Computed values

formula  symmetry  theory  result
TcNi2  Immm, #71  r2SCAN  volume of the conventional unit cell 69.72 Å³; number of atoms in the cell 6
TiCu4Zn8  I4/mmm, #139  r2SCAN  cell volume V (Z = 2) 351.5 Å³
Ca3H2I4  I4/mmm, #139  r²SCAN+rVV10  unit cell volume 686.6 Å³; number of atoms in the cell 18
HfV2N  P4/nmm, #129  HSE06  volume of the conventional unit cell 101.2 Å³; number of atoms in the cell 8